| Formula | Space group | Method | Total spin moment [μB/formula unit] |
|---|---|---|---|
| RbOH | P4/nmm | r2SCAN | 0.00 |